Simulation summary

| Formula | Symmetry | Case | Functional | Remark | Result |
|---|---|---|---|---|---|
| ordered In1.5Ga0.5O3 | Ia-3 | V_Ga | HSE06 | further charges may be stable | transition level above valence band (+2/+1) 0.60 eV; transition level below conduction band (+2/+1) 2.15 eV; transition level above valence band (+1/0) 1.37 eV; transition level below conduction band (+1/0) 1.38 eV; transition level above valence band (0/-3) 1.64 eV; transition level below conduction band (0/-3) 1.11 eV |
| Y3CuGeS7 | P6_3 | Mn_Cu | HSE06 | - | transition level above valence band (+2/+1) 0.05 eV; transition level below conduction band (+2/+1) 2.81 eV; transition level above valence band (+1/-3) 2.42 eV; transition level below conduction band (+1/-3) 0.44 eV |